Simulation summary

1. hexagonal BaNiCu in P-6m2, No. 187: PET-OMat-S (machine-learned potential) lowest zone-center optical phonon frequency (negative if imaginary) 93.98 cm⁻¹